K2MnCl4Br2 (I4/mmm), -1.2% uniaxial strain parallel to [001] by r²SCAN -> largest spin moment on one atom 3.076 μB
ordered CdGeAs1.5P0.5 (C2), substitutional cobalt on the germanium site by r2SCAN+rVV10 with HSE06 band edges -> unpaired electrons (charge +1) 0.00, unpaired electrons (charge 0) 1, unpaired electrons (charge -1) 4, unpaired electrons (charge -2) 3
BiPO4 (bismuth(III) phosphate) (I41/amd) by r²SCAN -> electron mass (in the ab plane) 1.1 m_e, electron mass (along c) 1.0 m_e
LaU2O7 (P21/m) by r2SCAN+U shifted to the HSE06 gap -> calculated onset above band gap 0.29 eV, onset of direct absorption at 10 per μm 2.49 eV, direct absorption at 589 nm 0.00 per μm, efficiency of an ideal solar cell 0.5 μm thick by direct absorption 13.8 %
NiCuGa4 (I4/mcm) by r²SCAN -> absorption of a small sphere in water (400 to 700 nm) 12 μm²/μm³, absorption of a small sphere in water (700 to 1350 nm) 3.3 μm²/μm³
NiRhRuO6 (P-31c) by r2SCAN+U -> shear modulus 80.6 GPa, Young's modulus 206 GPa, Poisson ratio 0.27, density 6.31 g/cm³, hydrostatic bulk modulus 145 GPa, universal anisotropy index 0.47
In2GeTe (I-42d), -1.6% (001) biaxial strain by r²SCAN (remark: without LO-TO splitting) -> highest zone-center phonon frequency 249 cm-1
La2(SeO3)3 (lanthanum selenite) (Pnma), substitutional carbon on the oxygen site, 8d site (0.06, 0.66, 0.76) by DD-RSH-CAM -> transition level above valence band (+4/+2) 2.15 eV, transition level below conduction band (+4/+2) 4.41 eV, transition level above valence band (+2/+1) 2.64 eV, transition level below conduction band (+2/+1) 3.93 eV, transition level above valence band (+1/0) 3.23 eV, transition level below conduction band (+1/0) 3.33 eV